DFT results

According to a learned potential, on slabs that it relaxed and DFT didn't, La5Bi3 (space group P63/mcm) (face: (0 0 1)) has a Wulff-averaged surface energy from slabs optimized by a machine learning interatomic potential without DFT relaxation of 0.95 J/m², a Wulff area fraction of the main facet family from slabs relaxed with a machine-learning potential but not with DFT of 39 %, a Wulff shape flatness (MLIP-relaxed slabs, no DFT relaxation) of 1.08, an elongation of the equilibrium crystal shape from slabs relaxed with a machine-learned potential rather than DFT of 1, an ECS sphericity from MLFF-relaxed slabs without DFT relaxation of 0.96 and an area fraction of {001} facets in the Wulff shape (MLIP-relaxed slabs, no DFT relaxation) of 2 %.
According to Boltzmann equation in the hybrid HSE06, GaScTeO$_6$ (space group P4$_2$nm, no. 102) (temperature: 300) has a κ$_l$,avg (HSE06, T = 300 K) of 14.2 W/(m K), a lattice contribution to the thermal conductivity at 300 K, minimized over direction (Boltzmann equation, HSE06 hybrid functional) of 13.88 W/(m K), a κ$_{ph}$ anisotropy ratio (max/min, 300 K, HSE06-BTE) of 1.07, an average fractional linewidth Γ/ω at T = 300 K from the HSE06 phonon BTE of 1.30 % and a relative coherence contribution to the lattice thermal conductivity at 300 K (BTE, HSE06) of 3.03 %.
According to r²SCAN+rVV10, Sb2Te (space group P-3m1) has an ω$_p$,a of 8.80 eV, a Drude plasma frequency for E ∥ b of 8.80 eV, a c-axis plasma frequency of 9.41 eV and a maximum plasma frequency over all directions of 9.41 eV.
At the r²SCAN+rVV10 level, SiTe (space group C2) shows an elastic tensor component C$_{44}$ of 2.8 GPa, an elastic tensor component C$_{55}$ of 14.2 GPa, an elastic tensor component C$_{66}$ of 4.4 GPa, an elastic tensor component C$_{15}$ of -3.2 GPa, an elastic tensor component C$_{25}$ of 1.1 GPa and an elastic tensor component C$_{35}$ of 1.0 GPa.
At the r²SCAN with HSE06 band edges level, CrP$_2$ deposited on AlN (10$\bar{1}$0) (remark: this method failed its lab check) shows a Schottky barrier Φ$_n$ of 2.30 eV and a Schottky barrier Φ$_p$ of 3.30 eV.
According to DFT-r2SCAN, RhZr$_5$ (space group P4/mmm, no. 123) has a width of the energy range where the principal components of Re ε differ in sign of 0.00 eV and a ⟨ε$_2$^inter⟩ (800–2500 nm) of 53.
According to DFT-PBEsol, Au$_\text{Pd}$ (site 2 of 2) in Pd$_6$FeHf (space group P6$_3$/mmc, no. 194) (1 of 24 replaced) has a N(E) within ~0.4 eV of E$_F$ of 0.575 states/eV per atom, a spin polarization near E$_F$ of -30.80 %, a total spin moment per cell of 16.23 μ_B and a largest atomic spin magnetic moment of 3.383 μ_B.
At the r²SCAN+rVV10 level, GaZnAgTe$_3$ (space group Cm, no. 8) shows a first-order pressure coefficient of the electronic gap of 63.2 meV/GPa, a calculated derivative of the band gap with respect to ln V of -3.15 eV, a calculated dE_g^dir/d ln V of -3.07 eV and a bulk modulus (K) of 49.8 GPa.
According to DFT-r2SCAN, In$_3$CuY$_2$ (space group P3m1, no. 156) has a 5p orbital population per In atom (occupied states) of 2.4 and a mean energy of the filled indium 5p states measured from the Fermi level of -2.62 eV.
According to DFT-r2SCAN, MgPtIn (space group P-62m) has an ε$_2$^inter(0.5 eV) of 67, an ε$_2$^inter(0.75 eV) of 91, an ε$_2$^inter(1 eV) of 77, an ε$_2$^inter(1.25 eV) of 41, an ε$_2$^inter(1.5 eV) of 27 and an ε$_2$^inter(2 eV) of 15.
According to B3LYP, B1 manganese monoxide (remark: in its own antiferromagnetic order) has a magnetic moment of 0.00 Bohr magnetons per atom.
According to DFT-r2SCAN, the (111) surface plane of L21 MnRu$_2$Si (Ru termination above Si) has a vacuum work function of 4.10 eV.